We ran Meep, on r2SCAN on tetragonal Ti5FeOs2O in P4/mmm, no. 123 and found that its 365 nm extinction ratio as a wire-grid polarizer is 41.0 dB and its wire-grid polarizer transmittance at 365 nm is 64 %.

When orthorhombic Fe2Pd in Cmcm, no. 63 is calculated with r2SCAN, the shear elastic modulus is 40 GPa and the Young modulus is 111 GPa.

We ran r2SCAN on orthorhombic ordered MgGe0.5Si0.5N2 in Pmn21, no. 31 (at a temperature of 300 K) and found that its phonon frequency at which cumulative κ_lat reaches 50% of the total is 95 cm-1 and its phonon frequency at which cumulative κ_lat reaches 90% of the total is 200 cm-1.

When tetragonal Nb4WGe3 in I4/mcm, no. 140 is calculated with r2SCAN, the interband contribution to ε_2 at 0.5 eV is 49, the interband contribution to ε_2 at 0.75 eV is 43, the interband contribution to ε_2 at 1 eV is 39, the interband contribution to ε_2 at 1.25 eV is 31, the interband contribution to ε_2 at 1.5 eV is 30 and the interband contribution to ε_2 at 2 eV is 26.

When triclinic Ag4GeO4 in P-1, no. 2 is calculated with r2SCAN, the nearest-neighbour Ge–O distance is 1.75 angstrom and the nearest-neighbour Ag–O distance is 2.16 angstrom.

When V5CoIr4 in P4/mmm is calculated with r2SCAN+SOC, the μ_orb of Co (spins ∥ c) is 0.046 μ_B and the orbital moment μ_L of Co for spins parallel to the a axis is 0.044 μ_B.

When monoclinic Rb2Li2ZrSe4 in C2/m, no. 12 is calculated with r2SCAN+rVV10, the energy above the hull (EAH) is 0.0 meV/atom, the cohesive energy is 3.95 eV atom⁻¹ and the density is 4.31 g/cc.

When antisite Se on the Cd sublattice (Se_Cd) in rhombohedral ordered CdSe0.2S0.8 in R3m, no. 160 (3a (0, 0, 0.8)) is calculated with DD-RSH-CAM (remark: further charges may be stable), the trap level E_t − E_v (2+/+) is 0.39 eV, the trap depth E_c − E_t (2+/+) is 1.83 eV, the trap level E_t − E_v (+/0) is 0.71 eV, the trap depth E_c − E_t (+/0) is 1.51 eV, the trap level E_t − E_v (0/-) is 2.01 eV and the trap depth E_c − E_t (0/-) is 0.21 eV.

We ran HSE06+SOC on BiP5 in P21/m and found that its electrical conductivity per relaxation time σ/τ of the undoped material in its most conductive direction at 300 K is 11 ×10¹⁸ per Ω m s, its electrical conductivity per relaxation time σ/τ of the undoped material in its most conductive direction at 600 K is 19 ×10¹⁸ per Ω m s, its electrical conductivity per relaxation time σ/τ of the undoped material in its most conductive direction at 900 K is 28 ×10¹⁸ per Ω m s, its undoped electrical conductivity over relaxation time along the second principal axis at 300 K is 9.1 ×10¹⁸ per Ω m s, its undoped electrical conductivity over relaxation time along the second principal axis at 600 K is 12 ×10¹⁸ per Ω m s and its undoped electrical conductivity over relaxation time along the second principal axis at 900 K is 17 ×10¹⁸ per Ω m s.

When a Ge dopant on a B site (Ge_B) in γ-LiBO2 is calculated with HSE06, the trap level E_t − E_v (+/-) is 5.93 eV, the trap depth E_c − E_t (+/-) is 3.29 eV, the trap level E_t − E_v (-/2-) is 8.51 eV, the trap depth E_c − E_t (-/2-) is 0.70 eV, the trap level E_t − E_v (2-/3-) is 8.68 eV and the trap depth E_c − E_t (2-/3-) is 0.53 eV.

When a missing N atom (v_N) in orthorhombic Ba2Si5N8 in Pmn21, no. 31 (2a (0, 0.8, 0.84)) is calculated with r2SCAN with HSE06 band edges, the unpaired electron count at charge +2 is 1, the unpaired electron count at charge +1 is 0.00, the unpaired electron count at charge 0 is 1 and the unpaired electron count at charge -1 is 0.00.

We ran r2SCAN on monoclinic K3Sm2ErO6 in C2/m, no. 12 and found that its hole effective mass along [100] is 1.8 m₀, its hole mass along the b-axis is 1.9 m₀ and its m_h* (⊥ ab plane) is 7.9 m₀.

We ran r2SCAN+rVV10 on a neutral O interstitial (O_i) in tetragonal SrZr2Pt2 in I4/mmm, no. 139 (supercell of 25 atoms) and found that its density of states within about 0.4 eV of the Fermi energy is 0.518 states/eV per atom.

We ran r2SCAN on monoclinic BiBO3 in P21/c, no. 14 (at a temperature of 300 K) and found that its κ_ph is 2.1 W m⁻¹ K⁻¹, its isotopically pure lattice thermal conductivity is 2.1 W m⁻¹ K⁻¹, its κ_L at 100 nm grain size is 1.7 W m⁻¹ K⁻¹, its lattice component of thermal diffusivity is 0.97 mm²/s, its isochoric volumetric heat capacity is 2.13 MJ/(m³ K) and its anharmonic linewidth/frequency (heat-capacity-weighted, %) is 3.4.

We ran r2SCAN+rVV10 on orthorhombic Cs2PbI3Cl in Immm, no. 71 and found that its mean Bader charge on cesium atoms is 0.85 e, its mean Bader charge on lead atoms is 1.10 e, its mean Bader charge on iodine atoms is -0.69 e and its mean Bader charge on chlorine atoms is -0.74 e.

When Nb2AlC on SiGe(001) is calculated with r2SCAN, the interfacial energy σ is 0.66 J m⁻².

We ran SG4 on monoclinic K2ThCu2S4 in C2/m, no. 12 (remark: doubtful: it includes the strain energy of another functional's geometry) and found that its formation enthalpy is -1.19 eV atom⁻¹.

We ran r2SCAN on tetragonal Ga3PAsSb in P-4m2, no. 115 and found that its theoretical widest band gap in the vicinity of the Fermi level is 0.653 eV and its theoretical E_LUMO − E_HOMO is 0.653 eV.

We ran r2SCAN on rhombohedral La4Ge3S12 in R3c, no. 161 (at a temperature of 300 K) and found that its median mean free path of heat-carrying phonons is 5.4 nm, its median speed of heat-carrying phonons is 1.7 km/s and its κ-weighted median phonon relaxation time is 3.2 ps.

When tetragonal ScZrZn in I4mm, no. 107 is calculated with r2SCAN, the nearest-neighbour Sc–Zn distance is 2.92 angstrom and the nearest-neighbour Zr–Zn distance is 2.93 angstrom.

When tetragonal MgCuAg in P4/nmm, no. 129 is calculated with r2SCAN, the average Bader volume of Mg is 6.0 Å³, the average Bader volume of Cu is 18.4 Å³ and the average Bader volume of Ag is 23.0 Å³.

We ran r2SCAN on orthorhombic Sc3Au4Ge2Si2 in Immm, no. 71 and found that its formation enthalpy is -0.60 eV atom⁻¹.

We ran r2SCAN on Mn2RhGe in F-43m (remark: elastically unstable) and found that its 11 component of the elastic stiffness tensor in Voigt notation is 127 GPa, its 12 component of the elastic stiffness tensor in Voigt notation is 146 GPa and its 44 component of the elastic stiffness tensor in Voigt notation is 86.7 GPa.

When trigonal Na2CdTeS in P3m1, no. 156 (at a temperature of 300 K) is calculated with r2SCAN+rVV10, the κ_ph is 1.2 W m⁻¹ K⁻¹, the isotopically pure lattice thermal conductivity is 1.2 W m⁻¹ K⁻¹, the κ_L at 100 nm grain size is 0.94 W m⁻¹ K⁻¹, the lattice component of thermal diffusivity is 0.76 mm²/s, the isochoric volumetric heat capacity is 1.53 MJ/(m³ K) and the anharmonic linewidth/frequency (heat-capacity-weighted, %) is 5.2.

We ran r2SCAN on hexagonal Sc6AuBi2 in P-62m, no. 189 and found that its electric field gradient asymmetry η at the bismuth nucleus is 0.00.

We ran PBEsol on a (010)-oriented surface of orthorhombic SrSn5 in Immm, no. 71 (d_slab = 10.4 Å) (remark: doubtful: the k-mesh, or the interpolation on it, may be too coarse) and found that its work function is 3.92 eV.

When orthorhombic Li2CdSnS4 in Pmn21, no. 31 is calculated with r2SCAN, the high-frequency relative permittivity is 4.58, the lowest optical phonon frequency ω_opt(Γ) is 43 cm-1, the highest Γ-point phonon frequency including LO–TO splitting is 419 cm-1 and the average polar-mode frequency ⟨ω⟩ is 164 cm-1.

When orthorhombic CaYAgTe2Se in Cmcm, no. 63 is calculated with r2SCAN+rVV10, the energy above the hull (EAH) is 60 meV/atom, the cohesive energy is 4.35 eV atom⁻¹, the density is 5.81 g/cc and the heat of formation with spin-orbit effects included is -1.440 eV atom⁻¹.

When orthorhombic TlEuBr3 in Cmcm, no. 63 is calculated with r2SCAN+rVV10, the electric field gradient V_zz at Tl is 4.09 ×10²¹ V/m², the electric field gradient asymmetry η at the thallium nucleus is 0.32, the electric field gradient V_zz at Eu is 3.48 ×10²¹ V/m², the electric field gradient asymmetry η at the europium nucleus is 0.02, the magnitude of C_Q(Eu) is 76.1 MHz and the highest nuclear quadrupole resonance frequency of europium is 22.8 MHz.

When rhombohedral NiIr2Pd in R-3m, no. 166 is calculated with r2SCAN, the interband contribution to ε_2 at 0.5 eV is 198, the interband contribution to ε_2 at 0.75 eV is 117, the interband contribution to ε_2 at 1 eV is 72, the interband contribution to ε_2 at 1.25 eV is 46, the interband contribution to ε_2 at 1.5 eV is 35 and the interband contribution to ε_2 at 2 eV is 22.

When monoclinic V2Cu in P21/m, no. 11 is calculated with r2SCAN, the electric field gradient V_zz at Cu is 0.91 ×10²¹ V/m², the electric field gradient asymmetry η at the copper nucleus is 0.45, the magnitude of C_Q(Cu) is 4.83 MHz and the highest nuclear quadrupole resonance frequency of copper is 2.50 MHz.

When WAlB MAB phase is calculated with PBEsol+SOC, the temperature coefficient of resistance (TCR) at 300 K is 0.41 % per K, the ρ(77 K) is 3.0 micro-ohm cm, the ρ_wire (8 nm, 300 K, best of three axes) is 28 micro-ohm cm, the current-weighted carrier mean free path ℓ (300 K) is 12 nm, the τ_Drude (300 K) is 20 fs and the Wiedemann–Franz electronic thermal conductivity at 300 K is 31 W m⁻¹ K⁻¹.